barium zinc tungstate (space group Fm3̄m); GGA-PBEsol; volume of the conventional unit cell 529.3 Å³; number of atoms in the cell 40
YZrCo2 (space group P4/mmm); GGA-PBEsol; unit-cell volume 66.99 Å³; number of atoms in the cell 4